First-principles data

Compound & Symmetry & System & Method & Remark & Result \\
\hline
Ag2 Al1 F6 & P21/c & - & HSE06 hybrid DFT & - & theoretical gap of one spin 5.29 eV \\
CuBC4N4 & P-43m & Ga substituting for B, 1 in 4 & DFT-LDA & - & theoretical widest gap near the Fermi level 3.217 eV; theoretical gap between filled and empty levels 3.217 eV \\
Au1 I1 Te2 & Pmma & mobile electrons & HSE06 + SOC & - & highest power factor over relaxation time (300 K) 4.6 ×10¹⁰ W/(m K² s); highest power factor over relaxation time (600 K) 16 ×10¹⁰ W/(m K² s); highest power factor over relaxation time (900 K) 26 ×10¹⁰ W/(m K² s) \\
F6 Te1 Zn1 & R-3 & (11-20) surface, outermost layer 2 F, subsurface F, from the bulk band edges & HSE06 hybrid DFT & - & surface ionization energy 8.1 eV \\
Ga4N3P & Cm & - & DFT-LDA & - & formation energy -0.4 eV/atom \\
C12H9N3O2S & P-1 & - & r²SCAN+rVV10 & - & theoretical band gap 2.5 eV \\
MgCuAs & P4/nmm & interstitial Mg & r²SCAN with HSE06 band edges & further charges may be stable & transition level above valence band (+2/+1) 0.18 eV; transition level below conduction band (+2/+1) 0.05 eV; transition level above valence band (+1/0) 0.22 eV; transition level below conduction band (+1/0) 0.01 eV \\
Pd5 Sn3 Sr2 & Ibam & - & r2SCAN meta-GGA & - & resistivity times mean free path along worst axis 33.4 ×10⁻¹⁶ Ω m² \\
O1 Te1 U1 & P4/nmm & - & PBEsol+SOC & doubtful & density of states within about 0.4 eV of the Fermi level 1.559 states/eV per atom \\
Er3CuSnS7 & P63 & - & r2SCAN meta-GGA & - & electrons per atom (filled shells, S 3p) 4.7; band centre from the valence band top (filled shells, S 3p) -2.73 eV \\
P1 Se3 U4 & P2/m & - & r2SCAN meta-GGA & - & states at the Fermi level per eV per atom of its element (U 6d) 0.30; states at the Fermi level per eV per atom of its element (U 5f) 0.69; states at the Fermi level per eV per atom of its element (P 3p) 0.039; states at the Fermi level per eV per atom of its element (Se 4p) 0.049 \\
Mg2HgZn2Se5 & Cm & neutral Zn vacancy (site 1 of 2), 30-atom cell & r2SCAN meta-GGA & - & mean outward shift of the defect site's first shell of neighbours 0.024 Å; largest shift of a host atom 0.153 Å \\